DFT results

| Crystal | Symmetry | Method | Remark | Total spin moment [μB/formula unit] |
|---|---|---|---|---|
| cubic ScMoF₆ | Fm3̄m | r²SCAN | - | 0.00 |
| monoclinic YCuTe₂ | P2/m | r²SCAN | - | 0.00 |
| K2IrF6 | P-3m1 | r²SCAN | other calculations of this phase find no net moment | 1.00 |
| In2Ge3Sb2 | Pm | r2SCAN+rVV10 | - | 0.00 |
| tetragonal VMn₆Ge | P4/mmm | r²SCAN | - | 4.1 |
| tetragonal Ca₂CoReO₆ | I4/m | PBE | another spin order may be lower | 2.0 |
| tetragonal Ac₂BiPo | P4/mmm | r²SCAN | - | 0.00 |
| cubic La₈CoMn₇O₂₄ | Pm3̄m | r2SCAN+U | - | 28.0 |
| triclinic PdTe₇Se₃₂ | P1 | r2SCAN+rVV10 | - | 0.00 |
| hexagonal YbCuP | P6̄2m | r²SCAN | - | 0.00 |
| hexagonal V₂GaB | P6₃/mmc | PBEsol | - | 0.00 |
| hexagonal KErS₂ | P6₃/mmc | HSE03 | another spin order may be lower | 3.0 |
| tetragonal Bi₂FeAlO₆ | P4/mmm | HSE06 | another spin order may be lower | 5.0 |
| trigonal CrMnTe₂ | P3̄m1 | AM05 | - | 7.07 |
| monoclinic LaGaSe₂ | P2₁/m | r²SCAN | - | 0.00 |
| hexagonal Mn₃Ir₄Ge | P6̄m2 | r²SCAN | - | 0.00 |
| monoclinic CuHgPuO₅ | C2/c | r²SCAN | - | 1.00 |
| orthorhombic SbSiSe | Pnna | r2SCAN+rVV10 | - | 0.00 |
| cubic Ba₂TbSbO₆ | Fm3̄m | PBEsol+SOC | other calculations of this phase find no net moment | 5.94 |
| monoclinic LuOF | P2₁/m | HSE06 | - | 0.00 |
| rhombohedral CoO | R3m | PBEsol+SOC | - | 0.00 |
| monoclinic WMoO₆ | P2₁/m | r2SCAN+U | - | 0.00 |
| monoclinic Sr₃Ir₂O₇ | P2/c | r²SCAN | - | 0.00 |
| tetragonal ThSbAs | P4/nmm | r2SCAN+rVV10 | - | 0.00 |